Simulation summary

WC predicts that tetragonal ordered Ba$_{0.5}$Sr$_{0.5}$Te (space group P4/mmm) has a unit cell volume of 156.7 Å³, a number of atoms in the cell of 4 and a volume per atom of 39.17 Å³.

r2SCAN+rVV10 predicts that BaAu2F12 (space group P-4m2) has a unit cell volume of 252.0 Å³ and a number of formula units Z of 1.

PET-OMat-S (machine-learned potential) gives monoclinic Fe$_{6}$GeLa$_{3}$Si$_{2}$ (space group C2/m) a unit cell volume (24 atoms) of 449.4 Å³ and a volume per atom of 18.72 Å³.

PBEsol predicts that monoclinic CdCoLi$_{2}$N$_{2}$ (space group Cm) (remark: doubtful: a reported test of magnetic order or of stability may not show what is said of it) has a unit cell volume of 131.9 Å³ and a number of formula units Z of 2.

r2SCAN predicts that monoclinic CSi$_{7}$ (space group C2/m) has a unit cell volume of 296.4 Å³ and a number of atoms in the cell of 16.

HSE06 predicts that tetragonal B$_{3}$Ba$_{5}$NaO$_{9}$Te (space group I4/mcm) has a unit cell volume (152 atoms) of 2762 Å³ and a volume per atom of 18.17 Å³.

HSE06 gives tetragonal niobium(IV) sulfide (space group P4$_{2}$/mnm) a unit cell volume of 120.5 Å³ and a number of formula units Z of 2.

PBE predicts that LiBaLaBeO4 (space group Cmc21) has a unit cell volume of 417.3 Å³ and a number of formula units Z of 4.

r2SCAN+rVV10 gives orthorhombic ordered K$_{1.5}$Na$_{0.5}$PdAs$_{2}$ (space group Pmmn) a unit cell volume (20 atoms) of 514.2 Å³ and a volume per atom of 25.71 Å³.

PBEsol gives Fr2PtH4 (space group I4/mmm) a unit cell volume of 339.5 Å³ and a number of formula units Z of 2.

HSE06 predicts that trigonal magnesium fluosilicate (space group P312) has a unit cell volume (8 atoms) of 83.52 Å³.

SevenNet-l3i5 (machine-learned potential) gives cubic zinc rhodate (space group Fd$\bar{3}$m) a unit cell volume (56 atoms) of 647.6 Å³ and a volume per atom of 11.56 Å³.

r2SCAN+U+rVV10 gives CsTlCo2Br8 (space group P-1) a unit cell volume of 407.6 Å³, a number of formula units Z of 1 and a volume per atom of 33.97 Å³.

PBEsol predicts that monoclinic ordered Rb$_{0.5}$K$_{0.5}$Cu$_{3}$S$_{2}$ (space group Cm) has a unit cell volume of 422.6 Å³ and a number of atoms in the cell of 24.

PBEsol predicts that cubic AgCl$_{4}$Cu$_{3}$ (space group P$\bar{4}$3m) has a unit cell volume (8 atoms) of 162.0 Å³.

r2SCAN gives rhombohedral BiIn$_{3}$Na$_{4}$S$_{8}$ (space group R$\bar{3}$m) a unit cell volume (hexagonal axes, Z = 3) of 1045 Å³ and a volume per atom of 21.77 Å³.

HSEsol predicts that tetragonal Al$_{3}$PtRh$_{2}$ (space group P4/mmm) has a unit cell volume (6 atoms) of 79.70 Å³.

PET-OMat-S (machine-learned potential) predicts that cubic Br$_{6}$CsKU (space group F$\bar{4}$3m) has a unit cell volume of 1437 Å³, a number of atoms in the cell of 36 and a volume per atom of 39.92 Å³.

r2SCAN+rVV10 predicts that monoclinic F$_{6}$MgSn$_{2}$ (space group C2) has a unit cell volume (18 atoms) of 269.6 Å³.

MACE-MPA-0 (machine-learned potential) predicts that Pb4CdTe5 (space group Immm) has a unit cell volume (Z = 2) of 680.7 Å³.

HSE06+D3 gives tetragonal Al$_{2}$As$_{2}$CsGaTe$_{2}$ (space group P4$_{2}$/mmc) a unit cell volume of 446.4 Å³, a number of formula units Z of 2 and a volume per atom of 27.90 Å³.

r2SCAN+rVV10 gives Sr2Ge2Bi (space group Cmmm) a unit cell volume of 285.1 Å³, a number of atoms in the cell of 10 and a volume per atom of 28.51 Å³.

r2SCAN predicts that trigonal Na$_{2}$O$_{2}$Sr (space group P$\bar{3}$m1) has a unit cell volume of 75.20 Å³ and a number of formula units Z of 1.

r2SCAN predicts that orthorhombic As$_{2}$Ga$_{2}$InP (space group Imm2) has a unit cell volume (12 atoms) of 283.6 Å³.